At the HSE06 level, Sn2TeSe6 (space group C2/m) shows a calculated energy band gap of an isolated layer of 1.06 eV.
According to HSE06, Ba₅O₄(OH)₂ (space group P3̄m1) has a calculated energy band gap of an isolated layer of 3.69 eV.
According to HSE06, C₄H₂O₄Pb (space group P2₁/c) has a calculated energy band gap of an isolated layer of 4.63 eV.
According to HSE06, AgTiPS₅ (space group P1̄) has a calculated energy band gap of an isolated layer of 1.81 eV.
According to r2SCAN+rVV10, SnI2 (space group P63mc) has a calculated energy band gap of an isolated layer of 2.36 eV, a calculated smallest direct gap of the isolated layer of 2.72 eV and a calculated SOC-included band gap E_g of the monolayer of 2.19 eV.
According to r2SCAN+rVV10, MnPt₂Se₆ (space group C2/m) has a calculated energy band gap of an isolated layer of 0.83 eV, a calculated smallest direct gap of the isolated layer of 0.88 eV and a calculated SOC-included band gap E_g of the monolayer of 0.67 eV.
At the HSE06 level, AuAsSe (space group Pca2₁) shows a calculated energy band gap of an isolated layer of 1.82 eV.
At the HSE06 level, C₉H₄ClErN₂O₈ (space group P1̄) (remark: 4f levels left out) shows a calculated energy band gap of an isolated layer of 4.45 eV.
At the HSE06 level, InSe₂ (space group C2/m) shows a calculated energy band gap of an isolated layer of 1.32 eV.
At the HSE06 level, RbSnH (space group P21/m) shows a calculated energy band gap of an isolated layer of 0.99 eV.
At the r2SCAN+rVV10 level, BaSr₃Pd₂ (space group C2/m) shows a calculated energy band gap of an isolated layer of 0.00 eV.
At the HSE06 level, Nb₂VSe₆ (space group P1̄) shows a calculated energy band gap of an isolated layer of 0.56 eV.